Simulation summary

When CdHg2MgTe4 (I-4, #82) is calculated with r²SCAN, the volume of the conventional unit cell (16 atoms) is 559.8 Å³ and the volume per atom is 34.99 Å³.
When TaMoN (P4/nmm, #129) is calculated with optPBE-vdW, the cell volume is 75.72 Å³ and the number of formula units Z is 2.
When zinc blende SnC (F-43m, #216) is calculated with PET-MAD-S 1.6+D3(BJ) (machine-learned potential), the cell volume is 127.5 Å³ and the number of atoms in the cell is 8.
We ran r²SCAN on Pb2BiVO6 (Cmc2_1, #36) and found that its unit-cell volume (40 atoms) is 658.8 Å³ and its volume per atom is 16.47 Å³.
When Mg3Zn2O5 (C2/m, #12) is calculated with rigid-ion Morse (force field), the conventional cell volume is 186.7 Å³ and the number of atoms in the cell is 20.
When Al (Fm-3m) is calculated with PET-MAD-S 1.6 (machine-learned potential), the volume of the unit cell is 63.72 Å³ and the number of atoms in the cell is 4.
When Ti2GeSiO8 (I-4, #82) is calculated with SevenNet-0 (machine-learned potential), the unit-cell volume is 226.8 Å³ and the number of formula units Z is 2.
We ran LDA on Ag3SbO4 (R3c, #161) (remark: doubtful) and found that its conventional cell volume (hexagonal axes) is 695.0 Å³ and its number of formula units Z is 6.
When SrZnOTe (P6_3mc, #186) is calculated with HSEsol, the conventional cell volume (8 atoms) is 182.3 Å³.
We ran PET-OMat-S (machine-learned potential) on CsSb (P6_3/mmc, #194) and found that its unit-cell volume is 312.1 Å³ and its number of atoms in the cell is 4.
When In2Al4N3Sb3 (P3m1) is calculated with MACE-MPA-0 (machine-learned potential) (remark: doubtful: it relaxed to a cell whose proportions differ from the given one's by over 8%), the cell volume V (12 atoms) is 248.0 Å³.
We ran r²SCAN0 on BaCdF4 (Cmc2_1, #36) and found that its cell volume V is 406.6 Å³, its number of formula units Z is 4 and its volume per atom is 16.94 Å³.